Simulation summary

Rb3ThPu2S6 (C2/m) was studied in r²SCAN+rVV10, where its energy above the hull (EAH) equals 13 meV atom⁻¹, its cohesive energy Ec equals 4.87 eV/atom, its DOS(EF) equals 0.64 per eV per atom, its unrenormalized Sommerfeld coefficient γ0 equals 18.2 mJ/(mol K²), its ρ equals 5.61 g/cm^3 and its formation energy per atom including spin-orbit coupling equals -1.955 eV/atom.
Within r²SCAN+rVV10, Y6SnP2Te3 (#12) is found to have an energy above the hull (EAH) of 31 meV atom⁻¹, a cohesive energy Ec of 5.31 eV/atom, a DOS(EF) of 0.36 per eV per atom, an unrenormalized Sommerfeld coefficient γ0 of 10.2 mJ/(mol K²), a ρ of 5.62 g/cm^3 and a formation energy per atom including spin-orbit coupling of -1.624 eV/atom.
Within r²SCAN, GeTaS2 (#194) is found to have an energy above the hull (EAH) of 130 meV atom⁻¹, a cohesive energy Ec of 5.21 eV/atom, a DOS(EF) of 0.30 per eV per atom, an unrenormalized Sommerfeld coefficient γ0 of 2.80 mJ/(mol K²), a ρ of 6.76 g/cm^3 and a formation energy per atom including spin-orbit coupling of -0.767 eV/atom.
Ba4In5Bi6 (#36) was studied in r²SCAN+rVV10, where its energy above the hull (EAH) equals 61 meV atom⁻¹, its cohesive energy Ec equals 3.11 eV/atom, its DOS(EF) equals 0.33 per eV per atom, its unrenormalized Sommerfeld coefficient γ0 equals 11.9 mJ/(mol K²), its ρ equals 7.21 g/cm^3 and its formation energy per atom including spin-orbit coupling equals -0.607 eV/atom.
Within r²SCAN, V5CrAl2 (#139) is found to have an energy above the hull (EAH) of 99 meV atom⁻¹, a cohesive energy Ec of 4.41 eV/atom, a DOS(EF) of 0.58 per eV per atom, an unrenormalized Sommerfeld coefficient γ0 of 10.96 mJ/(mol K²) and a ρ of 5.50 g/cm^3.
Pd4Pt (#166) was studied in r²SCAN, where its energy above the hull (EAH) equals 7 meV atom⁻¹, its cohesive energy Ec equals 4.43 eV/atom, its DOS(EF) equals 1.50 per eV per atom, its unrenormalized Sommerfeld coefficient γ0 equals 17.65 mJ/(mol K²), its ρ equals 13.73 g/cm^3 and its formation energy per atom including spin-orbit coupling equals -0.015 eV/atom.
Within r²SCAN, Zr3AlGe5 (Amm2) is found to have an energy above the hull (EAH) of 0.0 meV atom⁻¹, a cohesive energy Ec of 5.09 eV/atom, a DOS(EF) of 0.24 per eV per atom, an unrenormalized Sommerfeld coefficient γ0 of 5.13 mJ/(mol K²) and a ρ of 6.74 g/cm^3.
Pd2Ag9Au (P-1) was studied in r²SCAN, where its energy above the hull (EAH) equals 13 meV atom⁻¹, its cohesive energy Ec equals 3.18 eV/atom, its DOS(EF) equals 0.28 per eV per atom, its unrenormalized Sommerfeld coefficient γ0 equals 7.9 mJ/(mol K²), its ρ equals 11.35 g/cm^3 and its formation energy per atom including spin-orbit coupling equals -0.059 eV/atom.
Within r²SCAN, NiPt3B2 (#6) is found to have an energy above the hull (EAH) of 46 meV atom⁻¹, a cohesive energy Ec of 5.93 eV/atom, a DOS(EF) of 0.26 per eV per atom, an unrenormalized Sommerfeld coefficient γ0 of 3.66 mJ/(mol K²), a ρ of 15.08 g/cm^3 and a formation energy per atom including spin-orbit coupling of -0.219 eV/atom.
Within r²SCAN, Y2Ir3CuAl4 (#115) is found to have an energy above the hull (EAH) of 70 meV atom⁻¹, a cohesive energy Ec of 5.62 eV/atom, a DOS(EF) of 0.57 per eV per atom, an unrenormalized Sommerfeld coefficient γ0 of 13.5 mJ/(mol K²), a ρ of 8.72 g/cm^3 and a formation energy per atom including spin-orbit coupling of -0.823 eV/atom.
ScNi5P (#123) was studied in r²SCAN, where its energy above the hull (EAH) equals 65 meV atom⁻¹, its cohesive energy Ec equals 4.87 eV/atom, its DOS(EF) equals 0.29 per eV per atom, its unrenormalized Sommerfeld coefficient γ0 equals 4.69 mJ/(mol K²) and its ρ equals 7.28 g/cm^3.
Within r²SCAN, Ba2Mg3In5 (#72) is found to have an energy above the hull (EAH) of 35 meV atom⁻¹, a cohesive energy Ec of 2.55 eV/atom, a DOS(EF) of 0.37 per eV per atom, an unrenormalized Sommerfeld coefficient γ0 of 8.7 mJ/(mol K²) and a ρ of 5.16 g/cm^3.
Sc2ZrZnC (#123) was studied in r²SCAN, where its energy above the hull (EAH) equals 65 meV atom⁻¹, its cohesive energy Ec equals 5.09 eV/atom, its DOS(EF) equals 0.42 per eV per atom, its unrenormalized Sommerfeld coefficient γ0 equals 4.90 mJ/(mol K²) and its ρ equals 4.75 g/cm^3.
ScZrPd2 (#225) was studied in r²SCAN, where its energy above the hull (EAH) equals 56 meV atom⁻¹, its cohesive energy Ec equals 5.22 eV/atom, its DOS(EF) equals 0.81 per eV per atom, its unrenormalized Sommerfeld coefficient γ0 equals 7.64 mJ/(mol K²) and its ρ equals 7.93 g/cm^3.
Within r²SCAN, Ni3Pt (#63) is found to have an energy above the hull (EAH) of 76 meV atom⁻¹, a cohesive energy Ec of 4.92 eV/atom, a DOS(EF) of 1.11 per eV per atom, an unrenormalized Sommerfeld coefficient γ0 of 10.44 mJ/(mol K²), a ρ of 12.87 g/cm^3 and a formation energy per atom including spin-orbit coupling of -0.013 eV/atom.
Within r²SCAN, NbFeRuIr (#47) is found to have an energy above the hull (EAH) of 67 meV atom⁻¹, a cohesive energy Ec of 6.44 eV/atom, a DOS(EF) of 0.58 per eV per atom, an unrenormalized Sommerfeld coefficient γ0 of 5.48 mJ/(mol K²), a ρ of 12.79 g/cm^3 and a formation energy per atom including spin-orbit coupling of -0.306 eV/atom.